Computed values

compound; space group; method; result
TaVNiPt5 intermetallic; P4/mmm; r2SCAN meta-GGA; "unit-cell volume 118.1 Å³; number of formula units Z 1; volume per atom 14.76 Å³"
rubidium lutetium manganese selenide RbLuMnSe3; Cmcm; r²SCAN+rVV10; "cell volume V 663.4 Å³; number of atoms in the cell 24"
Sr2Au intermetallic; Fm-3m; r2SCAN meta-GGA; conventional cell volume (12 atoms) 444.2 Å³
SrGaSi; P-6m2; DFT (PBEsol); volume of the conventional unit cell (3 atoms) 69.54 Å³
silver zinc aluminum telluride AgZn2AlTe4; I-42m; HSE06 hybrid DFT; "volume of the unit cell 478.1 Å³; number of formula units Z 2"
potassium strontium protactinium oxide K2SrPa2O7; I4/mmm; r2SCAN meta-GGA; "unit-cell volume (Z = 2) 427.2 Å³; volume per atom 17.80 Å³"
cobalt tungsten arsenide CoWAs2; P63/mmc; HSE12s; "unit-cell volume 116.9 Å³; number of formula units Z 2"
spinel-type K2HgC4N4; -; HSEsol; "unit cell volume (Z = 8) 2082 Å³; volume per atom 23.66 Å³"
cesium copper zirconium sulfide CsCuZrS3; Cmcm; revPBE; "unit-cell volume 610.3 Å³; number of atoms in the cell 24"
CaCN2; P63/mmc; optB88-vdW; "unit cell volume 116.8 Å³; number of formula units Z 2; volume per atom 14.60 Å³"
Sn2GeSi; P-4m2; r²SCAN+rVV10; "cell volume V 111.1 Å³; number of atoms in the cell 4"
copper titanium molybdenum oxide CuTi2MoO6; P-1; r²SCAN+U; unit cell volume (Z = 2) 229.8 Å³